DFT results

* monoclinic Ca2Fe2N5Ta (C2, monoclinic): r2SCAN net magnetic moment 0.00 μB per formula unit
* Bi24MoSb7Te48 (Cm): r²SCAN+rVV10 (remark: the magnetic order is undecided) net magnetic moment 3.00 μB per formula unit
* Mg2Co2Sn (P4/mbm): PBEsol+SOC (remark: other calculations of this phase find no net moment) net magnetic moment 0.91 μB per formula unit
* tetragonal Br2CdCsI (P4/mmm, tetragonal): r2SCAN net magnetic moment 0.00 μB per formula unit
* tetragonal Ba2Nb4O9Ta (P4/mmm, tetragonal): r2SCAN net magnetic moment 0.00 μB per formula unit
* tetragonal BaO5Sr2V (I4/mcm, tetragonal): PBE+U net magnetic moment 0.00 μB per formula unit
* Sr2FeO2F2 (I4/mmm): PBEsol+SOC (remark: another spin order may be lower) net magnetic moment 3.23 μB per formula unit
* Mg4Ni3O8 (Cmmm): HSE06 net magnetic moment 0.00 μB per formula unit
* rhombohedral Fe3Ge4Mn (R3, rhombohedral): PBEsol net magnetic moment 5.04 μB per formula unit
* trigonal Ga4Hf2N10NaSc3 (P3m1, trigonal): r2SCAN net magnetic moment 0.00 μB per formula unit
* triclinic Ag18Bi5IrSe18 (P1, triclinic): r²SCAN+rVV10 net magnetic moment 0.00 μB per formula unit
* trigonal GaGeLiNa (P-3m1, trigonal): r2SCAN net magnetic moment 0.00 μB per formula unit
* monoclinic F15Mn4 (C2, monoclinic): r²SCAN+rVV10 (remark: the magnetic order is undecided) net magnetic moment 13.00 μB per formula unit
* cubic Cu4HfTe4 (P-43m, cubic): r²SCAN+rVV10 net magnetic moment 0.00 μB per formula unit
* monoclinic Cu2F5H4N (Cc, monoclinic): HSE06 net magnetic moment 0.00 μB per formula unit
* orthorhombic CoFe (Cmmm, orthorhombic): PBEsol net magnetic moment 4.34 μB per formula unit
* NaYTe2 (I41/amd): r²SCAN+rVV10 net magnetic moment 0.00 μB per formula unit
* hexagonal Cr3Si5Zr2 (P6_3/mmc, hexagonal): r2SCAN (remark: the magnetic order is undecided) net magnetic moment 0.00 μB per formula unit
* orthorhombic Co3FeMnNi3 (Amm2, orthorhombic): rMS-RPBEl (remark: another spin order may be lower) net magnetic moment 12.73 μB per formula unit
* monoclinic As6Na2Si7 (P2_1/m, monoclinic): r²SCAN+rVV10 net magnetic moment 0.00 μB per formula unit
* trigonal Te12Zr7 (P3m1, trigonal): r2SCAN net magnetic moment 0.00 μB per formula unit
* orthorhombic Ni2Pd (Immm, orthorhombic): PBE net magnetic moment 1.67 μB per formula unit
* SbPO2F6 (P-1): r²SCAN+D4 net magnetic moment 0.00 μB per formula unit
* tetragonal HfLiNO (P4/mmm, tetragonal): r²SCAN+rVV10 net magnetic moment 0.00 μB per formula unit
* B7O3N5 (R3m): r2SCAN net magnetic moment 0.00 μB per formula unit
* orthorhombic Ga6ScV6 (Immm, orthorhombic): r2SCAN net magnetic moment 1.27 μB per formula unit
* LaMn7O12 (Im-3): r2SCAN net magnetic moment 28.0 μB per formula unit
* CaEu2Zn2Ga (I4mm): r2SCAN (remark: another spin order may be lower) net magnetic moment 14.27 μB per formula unit
* monoclinic La4Mg7Sn6 (C2/m, monoclinic): r2SCAN net magnetic moment 0.63 μB per formula unit
* orthorhombic O18Pb2Se5V3 (Pnma, orthorhombic): PBE+D3 (remark: D3 may have made this false; in its own antiferromagnetic order) net magnetic moment 0.00 μB per formula unit
* orthorhombic Ca3Pd (Pnma, orthorhombic): r2SCAN net magnetic moment 0.00 μB per formula unit
* tetragonal Au3Mg5 (I4/mcm, tetragonal): r2SCAN net magnetic moment 0.00 μB per formula unit